* Ni₉CuZn₂ (space group P4/mmm, no. 123): DFT (r2SCAN) absolute value of the nuclear quadrupole coupling constant of zinc 0.164 MHz, highest nuclear quadrupole resonance frequency of zinc 0.049 MHz
* Ba3Co4Si16 (space group I4/mmm): DFT (r2SCAN) imaginary part of the interband dielectric function at 3 eV 17, imaginary part of the interband dielectric function at 5 eV 11
* Fe₂RuSi (space group Pmmm, no. 47): hybrid DFT (HSE06) theoretical band gap 0.0 eV
* Ru₂AlGe (space group P4/mmm, no. 123): DFT (r2SCAN) real part of the dielectric constant at a wavelength of 633 nm 7.5, Im(ε) at 633 nm 7.0
* CsTlIn₂Br₈ (space group I-4, no. 82): r2SCAN+rVV10 minimum In–Br interatomic distance 2.53 angstrom, minimum Tl–Br interatomic distance 3.40 angstrom, minimum Cs–Br interatomic distance 3.54 angstrom
* CaMn₃V₄O₁₂ (space group C2/m, no. 12): r2SCAN+U shear elastic modulus 103 GPa, Young's modulus E 265 GPa
* Tl₂BiInBr₆ (space group R3, no. 146): r2SCAN shifted to the HSE06 gap+SOC long-wavelength refractive index 2.39, electronic contribution to the dielectric constant 5.73, n at 589 nm 2.94, long-wavelength Δn 0.088, optical anisotropy Δn (589 nm) 0.168, direct optical absorption onset E_onset at 1 μm⁻¹ 1.62 eV
* ZnSnAsP (space group Cc, no. 9): DFT (r2SCAN) ω_max 344 cm⁻¹, highest LO phonon frequency at Γ 344 cm⁻¹, mean vibrational frequency 188 cm⁻¹, Debye temperature from the first moment of the phonon density of states 361 K, width of the largest phonon bandgap 66 cm⁻¹, energy of zero-point lattice vibrations 35.0 meV atom⁻¹